DFT results

With rSCAN, we obtain for Mg₂RuAl [P6₃/mmc] a density of states within about 0.2 eV of the Fermi energy of 0.445 states/eV per atom.
Calculations on SbH2Cl6 [C2/c] with r2SCAN+rVV10 yield a valence-band separation Ev1 − Ev2 within the VBM spin channel of 0.17 eV.
Calculations on the Cs₂Zn₂STe₂(110) surface [C2/m] (slab thickness = 8.2 Å) with LDA yield a surface IP of 3.94 eV.
Calculations on Ta2NbRu [Fm-3m] with r2SCAN yield a DOS(EF) (with SOC) of 0.58 per eV per atom and a cohesion energy calculated with SO coupling of 7.17 eV per atom.
With r2SCAN + SOC, we obtain for Ti₂Cr₃Mn [R3̄m] a Ti orbital magnetic moment (spin quantization axis along c) of -0.003 Bohr magnetons and an orbital magnetic moment of titanium with spins along the a axis of -0.001 Bohr magnetons.
Calculations on Cd₂ZnTe₂Se [Cmc2₁] with r2SCAN+rVV10 yield a shear modulus of elasticity of 16.8 GPa, a modulus of elasticity of 45.4 GPa, a Poisson's ratio ν of 0.35, a density of 5.74 g/cm³, an inverse volume compressibility of 49.3 GPa and an elastic anisotropy index Aᵁ of 0.28.
When BeSO4 (I-4) is measured, a = 4.493, c = 6.894 Å (tetragonal). Calculations on alpha-BeSO₄ with HSE06+D3 yield an a-axis lattice constant of 4.443 angstrom and a unit-cell parameter c of 6.900 angstrom.
Calculations on the Ti₂GaC(0001)/tetragonal germanium dioxide (101) interface with r2SCAN+rVV10 yield a minimum interfacial distance of 1.94 angstrom.
With r2SCAN, we obtain for the (1-10) surface of CaSi2B2O8 [P-1] (ending in 2 B over CaO4, from the bulk band edges) a surface IP of 6.39 eV.
Calculations on alpha-SrAl₂O₄ with r2SCAN yield an elastic modulus c46 of 2.7 GPa.
Calculations on TiPdGe [Pnma] with r2SCAN + SOC (remark: The undoped crystal's own electrons and holes change the coefficient by 10 μV/K or more up to 10²⁰ per cm³ at 300 K, up to 10²¹ at 600 K and up to 10²¹ at 900 K, and the second set's often at heavier doping and lower temperature too. Those values hang on the overlap, and on giving electrons and holes the same relaxation time. HSE06 gives these bands no gap) yield a 300 K intrinsic carrier concentration of 1.2e+20 cm⁻³, a 600 K intrinsic carrier concentration of 3e+20 cm⁻³ and a 900 K intrinsic carrier concentration of 6.3e+20 cm⁻³.
With HSE06, we obtain for ordered Mg₀.₈Cd₀.₂S [I4̄m2] a largest eigenvalue of the κl tensor at room temperature (HSE06 + BTE) of 15.72 W/mK.
Calculations on VS2 [I-4m2] with r2SCAN+rVV10 yield a highest magnetic moment on any atom of 1.03 Bohr magnetons, a net magnetization of 0.22 T, a magnitude of the spin polarisation of the Fermi-level density of states of 99 % and a magnetic energy difference ΔE = E_other − EFM (lowest-energy other order) of 25 meV per magnetic atom.
Calculations on α-CuMoO₄ (temperature: 300) with Boltzmann equation in the hybrid HSE06 (remark: without scattering by spins) yield an average κL at room temperature (HSE06, BTE) of 1.42 W/mK, a lattice thermal conductivity along the least conductive direction at room temperature (BTE, HSE06) of 0.88 W/mK and a κL anisotropy (max/min) at room temperature from the HSE06 phonon BTE of 2.18.
With r2SCAN+rVV10, we obtain for Zn₃TeSe₂O₄ [P2₁] a density of 5.65 g/cm³, an E_compound − E_competing phases of 150 meV atom⁻¹ and an energy of cohesion of 3.47 eV per atom.
Calculations on LaAu2AgGa2 [P-3m1] with MACE-MPA-0 (machine-learned potential) yield a lowest ω_opt(Γ) (< 0 if imaginary) of 47.25 cm-1.
With revTPSS, we obtain for Mo₃Ni₃C [Fd3̄m] a density of 9.62 g/cm³ and a N(EF) of 1.23 per eV per atom.
Calculations on ordered Sn₀.₅Ge₀.₅O [Pc] with revTPSS yield a calculated Eg of 1.70 eV.
Calculations on ordered GaAs₀.₄Sb₀.₆ [R3m] with MACE-MPA-0 (machine-learned potential) yield a lowest ω_opt(Γ) (< 0 if imaginary) of 32.56 cm-1.
With HSE06, we obtain for CuBe₆AlSe₈ [P4̄2m] a formation energy from the elements of -0.89 eV per atom.
Calculations on Pd6AuCu2Sn3 [Pmmm] (-2.25% biaxial strain in the (010) plane, other dimensions held) with HSEsol+SOC yield a density of states within about 0.4 eV of the Fermi energy of 0.346 states/eV per atom.
With r2SCAN, we obtain for Zr₂Se₂S [C2/c] a magnitude of CQ(S) of 1.96 MHz and a S NQR frequency ν_NQR (highest line) of 0.986 MHz.
Calculations on amorphous H30Si29N27C14 at 2.212 g/cm³ with r2SCAN (remark: a learned potential made the glass) yield a static dielectric constant ε0 of 6.520.
With r2SCAN, we obtain for Eu3InO6 [Cmc21] a total magnetic moment per atom of 1.80 μB/atom.